At the PET-OMat-S (machine-learned potential) level, hexagonal Mn5Si3 [P6_3/mcm] shows a volume of the conventional unit cell (Z = 2) of 187.4 Å³ and a volume per atom of 11.72 Å³. According to LDA+U, CoCl2 (cobalt dichloride) [P-3m1] has a volume of the conventional unit cell of 57.93 Å³ and a number of formula units Z of 1. At the r²SCAN level, K2LiAlP2 [Ibam] shows a volume of the conventional unit cell (Z = 4) of 550.6 Å³. According to SevenNet-l3i5 (machine-learned potential), MoNb3Ti4N4 [I4mm] (remark: doubtful: it relaxed to a cell whose proportions differ from the given one's by over 8%) has a volume of the conventional unit cell of 305.0 Å³ and a number of atoms in the cell of 24. According to r²SCAN, Ni5AcSi3 [Cmcm] has a volume of the conventional unit cell of 516.6 Å³, a number of atoms in the cell of 36 and a volume per atom of 14.35 Å³. According to GGA-PBE, SnSi3 [P3m1] has a volume of the conventional unit cell of 95.84 Å³, a number of formula units Z of 1 and a volume per atom of 23.96 Å³. According to r2SCAN+U, LiFeO2 (lithium iron dioxide) [C2/m] has a volume of the conventional unit cell of 217.7 Å³ and a number of atoms in the cell of 24. At the r2SCAN+U level, NiBaO2 [P4/nmm] shows a volume of the conventional unit cell (8 atoms) of 118.8 Å³. At the r²SCAN level, SnGaLiSe4 [I-4] shows a volume of the conventional unit cell (14 atoms) of 373.5 Å³ and a volume per atom of 26.68 Å³. At the r²SCAN level, Ga4LuYb [Imm2] shows a volume of the conventional unit cell (Z = 2) of 233.5 Å³. According to r²SCAN, Mg2LuS3 [P-3m1] has a volume of the conventional unit cell of 109.3 Å³ and a number of atoms in the cell of 6. At the PET-OMat-S (machine-learned potential) level, Au2Ag3Zr3 [Pmm2] shows a volume of the conventional unit cell (8 atoms) of 155.3 Å³. According to r2SCAN+rVV10, HgZn2Br6 [C2/c] has a volume of the conventional unit cell of 1066 Å³, a number of formula units Z of 4 and a volume per atom of 29.61 Å³. According to r²SCAN, MgLi11Si4 [P-43m] has a volume of the conventional unit cell (16 atoms) of 240.0 Å³ and a volume per atom of 15.00 Å³. According to r²SCAN, VZr4CN4 [I4mm] has a volume of the conventional unit cell of 237.1 Å³, a number of formula units Z of 2 and a volume per atom of 11.85 Å³. According to MACE-MPA-0+D3(BJ) (machine-learned potential), ErRbS2 [R-3m] has a volume of the conventional unit cell (hexagonal axes, Z = 3) of 314.4 Å³. According to r²SCAN, Ir2Na2O7 [Imma] has a volume of the conventional unit cell of 532.8 Å³, a number of atoms in the cell of 44 and a volume per atom of 12.11 Å³. At the GGA-PBEsol level, SnAu3Pd4 [I4/mmm] shows a volume of the conventional unit cell (Z = 2) of 256.8 Å³. At the r²SCAN level, Pd4H3 [R-3m] shows a volume of the conventional unit cell (hexagonal axes) of 203.9 Å³ and a number of atoms in the cell of 21. According to GGA-PBEsol, C (carbon) [Fd-3m] has a volume of the conventional unit cell of 44.88 Å³ and a number of atoms in the cell of 8. At the r²SCAN level, NaRb5O2Te [P4/mmm] shows a volume of the conventional unit cell (9 atoms) of 321.1 Å³. At the r²SCAN level, Ga2Mg4Ba [Cmmm] shows a volume of the conventional unit cell (14 atoms) of 349.2 Å³. According to r²SCAN, wurtzite CdS [P63mc] has a volume of the conventional unit cell (Z = 2) of 101.9 Å³. At the r2SCAN+rVV10 level, Sc5SbTe4 [I4/m] shows a volume of the conventional unit cell of 503.6 Å³ and a number of formula units Z of 2.